formula & space group & theory & total magnetic moment per atom [μ_B/atom] \\
\hline
chalcopyrite zinc tin phosphide & No. 122 & r2SCAN & 0.00 \\